* CuAl₅S₈(210) slab (F-43m, cubic), top layer S, then Al₂S₂ (out of Al₂S₃) and Cu and, on the other side, top layer S (out of Al₂S₄), then Al: r2SCAN meta-GGA averaged surface energy E_surf 0.69 J/m², mean tensile surface stress τ (in-plane average) 0.5 N/m
* In2Se3 (Cc), (110) surface, ending in Se over Se and In and, on the other side, ending in Se over In: r2SCAN+rVV10 averaged surface energy E_surf 0.55 J/m², mean tensile surface stress τ (in-plane average) 0.2 N/m
* Zr5CuBi3 (P63/mcm), (0001) surface, ending in Zr3Bi3 over Zr2Cu and, on the other side, ending in Zr2Cu over Zr3Bi3: r2SCAN meta-GGA averaged surface energy E_surf 1.32 J/m², mean tensile surface stress τ (in-plane average) 1.4 N/m
* SrMnRhGe2 (I-4m2), (001) surface, ending in Sr over Ge and, on the other side, ending in Ge over MnRh: r2SCAN meta-GGA averaged surface energy E_surf 1.12 J/m², mean tensile surface stress τ (in-plane average) 0.6 N/m
* Zr2FePdBi2 (I-42d), (001) surface, ending in Fe (out of FePd) over Zr2Bi2 and, on the other side, ending in Pd (out of FePd) over Zr2Bi2: r2SCAN meta-GGA averaged surface energy E_surf 1.47 J/m², mean tensile surface stress τ (in-plane average) 0.8 N/m
* TaW₇(110) slab (Im-3m, cubic), top layer 4 W, then TaW₃ and, on the other side, top layer TaW₃, then 4 W: r2SCAN meta-GGA averaged surface energy E_surf 3.47 J/m², mean tensile surface stress τ (in-plane average) 4.7 N/m
* YbIrIn₅(100) slab (P4/mmm, tetragonal), top layer YbIrIn₂, then 3 In and, on the other side, top layer 3 In, then YbIrIn₂: r2SCAN meta-GGA averaged surface energy E_surf 0.99 J/m², mean tensile surface stress τ (in-plane average) 1.4 N/m
* Cu₂HgSiTe₂Se₂(113) slab (Fmm2, orthorhombic), top layer Cu, then Se and, on the other side, top layer Te, then Si: r2SCAN+rVV10 averaged surface energy E_surf 0.48 J/m², mean tensile surface stress τ (in-plane average) 0.3 N/m
* LaRhSi₂(010) slab (Cmcm, orthorhombic), top layer Rh, then 2 Si and, on the other side, top layer La, then Si: r2SCAN meta-GGA averaged surface energy E_surf 1.56 J/m², mean tensile surface stress τ (in-plane average) -0.8 N/m
* Zn₄P₆N₁₂Te(211) slab (I-43m, cubic), top layer half a plane of N, then N and, on the other side, top layer half a plane of N, then 2 P: r2SCAN meta-GGA averaged surface energy E_surf 2.02 J/m², mean tensile surface stress τ (in-plane average) 0.1 N/m
* CuMnTe₄(001) slab (P2/m, monoclinic), top layer half a plane of Te, then Cu and, on the other side, top layer half a plane of Te, then Te and Mn: r2SCAN+rVV10 averaged surface energy E_surf 0.56 J/m², mean tensile surface stress τ (in-plane average) 0.2 N/m
* Y5Mg4Pd (P4/mmm), (100) surface, ending in 5 Y over Mg4Pd and, on the other side, ending in Mg4Pd over 5 Y: r2SCAN meta-GGA averaged surface energy E_surf 1.10 J/m², mean tensile surface stress τ (in-plane average) 1.3 N/m
* LuCuSi(10-10) slab (P6₃/mmc, hexagonal), top layer 2 Lu, then CuSi and, on the other side, top layer CuSi, then CuSi: r2SCAN meta-GGA averaged surface energy E_surf 2.06 J/m², mean tensile surface stress τ (in-plane average) 1.2 N/m
* ScPd2Zn3 (P6/mmm), (10-10) surface, ending in Pd over 2 Zn and, on the other side, ending in ScZn over Pd: r2SCAN meta-GGA averaged surface energy E_surf 1.36 J/m², mean tensile surface stress τ (in-plane average) 0.3 N/m
* CrVMo₂O₆(11-20) slab (R3, rhombohedral), top layer O, then O and O: r2SCAN+U averaged surface energy E_surf 1.79 J/m², energy of occupied surface states above the valence band maximum 0.68 eV, mean tensile surface stress τ (in-plane average) 1.1 N/m
* CrN(10-10) slab (P-6m2, hexagonal), top layer N, then Cr and, on the other side, top layer Cr, then N: r2SCAN meta-GGA averaged surface energy E_surf 1.94 J/m², mean tensile surface stress τ (in-plane average) -0.7 N/m
* YB₁₂(111) slab (Fm-3m, cubic), top layer 6 B, then 3 B and, on the other side, top layer 3 B, then Y: r2SCAN meta-GGA averaged surface energy E_surf 3.05 J/m², mean tensile surface stress τ (in-plane average) 0.8 N/m
* ordered Mg₀.₈Cd₀.₂Te(10-10) slab (P3m1, trigonal), top layer Mg₅Te₅, then Mg₃Cd₂Te₅ and, on the other side, top layer Mg₃Cd₂Te₅, then Mg₅Te₅: r2SCAN+rVV10 averaged surface energy E_surf 0.41 J/m², mean tensile surface stress τ (in-plane average) 0.1 N/m
* Li₂Sn₅(210) slab (P4/mbm, tetragonal), top layer Li, then LiSn and, on the other side, top layer 2 Sn, then Sn: r2SCAN meta-GGA averaged surface energy E_surf 0.47 J/m², mean tensile surface stress τ (in-plane average) 0.7 N/m
* Ta5B2P (I4/mcm), (001) surface, ending in P over 2 Ta and, on the other side, ending in 2 Ta over TaB2: r2SCAN meta-GGA averaged surface energy E_surf 2.64 J/m², mean tensile surface stress τ (in-plane average) 2.9 N/m
* TaRu₇(0001) slab (P-6m2, hexagonal), top layer TaRu₃, then 4 Ru and, on the other side, top layer 4 Ru, then TaRu₃: r2SCAN meta-GGA averaged surface energy E_surf 2.60 J/m², mean tensile surface stress τ (in-plane average) 3.1 N/m
* Mg10Ir19B16 (I-43m), (100) surface, ending in half a plane of B over 2 B and 2 Ir and, on the other side, ending in half a plane of B over Mg: r2SCAN meta-GGA averaged surface energy E_surf 1.93 J/m², mean tensile surface stress τ (in-plane average) 1.8 N/m
* MnFe₃O₅(001) slab (Cmcm, orthorhombic), top layer MnO, then O and, on the other side, top layer O, then Fe: r2SCAN+U averaged surface energy E_surf 1.16 J/m², energy of occupied surface states above the valence band maximum 0.32 eV, mean tensile surface stress τ (in-plane average) -1.7 N/m
* YSc₅In₆(001) slab (Immm, orthorhombic), top layer Sc₂In₂, then Sc₂In₂ and, on the other side, top layer YScIn₂, then Sc₂In₂: r2SCAN meta-GGA averaged surface energy E_surf 1.00 J/m², mean tensile surface stress τ (in-plane average) 2.0 N/m